Calculated properties

r2SCAN+rVV10 predicts that C10H11BrN4 (P-1, No. 2) has a volume of the unit cell (52 atoms) of 525.7 Å³ and a volume per atom of 10.11 Å³. HISS gives Cu3Ta13 (Amm2, No. 38) a volume of the unit cell (Z = 2) of 546.7 Å³ and a volume per atom of 17.08 Å³. DFT (r2SCAN) predicts that La2CuIn7 (P4mm) has a volume of the unit cell of 258.1 Å³ and a number of atoms in the cell of 10. PET-OMat-S (machine-learned potential) predicts that Tl5AgSe3 (P-62m, No. 189) has a volume of the unit cell of 294.0 Å³ and a number of atoms in the cell of 9. r2SCAN+U predicts that CuNiMnO4 (Imma, No. 74) has a volume of the unit cell (28 atoms) of 282.2 Å³ and a volume per atom of 10.08 Å³. MACE-MPA-0 (machine-learned potential) predicts that Sc2Mn2Ga2C (C2/m, No. 12) has a volume of the unit cell of 205.9 Å³ and a number of formula units Z of 2. DFT-LDA gives YScAlN3 (I4mm, No. 107) a volume of the unit cell of 136.4 Å³, a number of formula units Z of 2 and a volume per atom of 11.36 Å³. DFT (r2SCAN) predicts that HfMoN2 (P-6m2, No. 187) has a volume of the unit cell of 43.70 Å³ and a number of atoms in the cell of 4.